DFT-r2SCAN run on Y₂ScZn₃ (P-3m1, #164) finished: ρλ figure of merit along the worst transport axis = 14.0 ×10⁻¹⁶ Ω m²